* Sr2Pt4InAl3 (P-4m2, no. 115): r2SCAN meta-GGA hull distance 33 meV atom⁻¹, energy of cohesion 4.94 eV per atom, total DOS at the Fermi energy 0.45 per eV per atom, bare linear specific-heat coefficient γ_b 10.6 mJ/(mol K²), theoretical density 9.30 g cm⁻³, E_form (SOC) -0.966 eV per atom
* Ti5TaNb6 (Cmmm): r2SCAN meta-GGA hull distance 77 meV atom⁻¹, energy of cohesion 5.76 eV per atom, total DOS at the Fermi energy 1.31 per eV per atom, bare linear specific-heat coefficient γ_b 37.0 mJ/(mol K²), theoretical density 7.61 g cm⁻³, E_form (SOC) 0.074 eV per atom
* Sr2FeHfO6 (C2/m, no. 12): r2SCAN+U hull distance 49 meV atom⁻¹, total DOS at the Fermi energy 0.04 per eV per atom, bare linear specific-heat coefficient γ_b 0.9 mJ/(mol K²), theoretical density 6.67 g cm⁻³, E_form (SOC) -2.940 eV per atom
* ScPt7Si2 (I4/mmm, no. 139): r2SCAN meta-GGA hull distance 2 meV atom⁻¹, energy of cohesion 6.25 eV per atom, total DOS at the Fermi energy 0.26 per eV per atom, bare linear specific-heat coefficient γ_b 6.1 mJ/(mol K²), theoretical density 15.63 g cm⁻³, E_form (SOC) -0.902 eV per atom
* ScNbRh6 (Fm-3m, no. 225): r2SCAN meta-GGA hull distance 0.0 meV atom⁻¹, energy of cohesion 6.01 eV per atom, total DOS at the Fermi energy 0.60 per eV per atom, bare linear specific-heat coefficient γ_b 11.36 mJ/(mol K²), theoretical density 10.75 g cm⁻³
* CaRh2Ge (P63/mmc): r2SCAN meta-GGA hull distance 5 meV atom⁻¹, energy of cohesion 4.93 eV per atom, total DOS at the Fermi energy 0.53 per eV per atom, bare linear specific-heat coefficient γ_b 5.00 mJ/(mol K²), theoretical density 7.63 g cm⁻³
* Nb6CoAl (Pm-3, no. 200): r2SCAN meta-GGA hull distance 58 meV atom⁻¹, energy of cohesion 5.99 eV per atom, total DOS at the Fermi energy 1.00 per eV per atom, bare linear specific-heat coefficient γ_b 18.80 mJ/(mol K²), theoretical density 7.94 g cm⁻³
* HfZr6In (P4/mmm, no. 123): r2SCAN meta-GGA hull distance 50 meV atom⁻¹, energy of cohesion 5.47 eV per atom, total DOS at the Fermi energy 1.19 per eV per atom, bare linear specific-heat coefficient γ_b 22.56 mJ/(mol K²), theoretical density 7.64 g cm⁻³, E_form (SOC) -0.113 eV per atom